Computed values

Ag₂TlRbTe₂ in P-3m1, #164, P-3m1 configuration, 62% heteroatomic pairs / DFT (PBEsol) / configurational energy relative to the ordered P-3m1 structure containing 25% unlike pairs: 11.66 meV/atom